Simulation summary

At the r²SCAN+rVV10 shifted to the HSE06 gap level, Na4PbSi2Te6 [C2] shows a refractive index at long wavelengths of 2.71, an electronic permittivity of 7.36, a refractive index at 589 nm of 3.08, a birefringence at long wavelengths of 0.219, a birefringence at 589 nm of 0.293 and an onset of direct absorption at 1 per μm of 2.46 eV.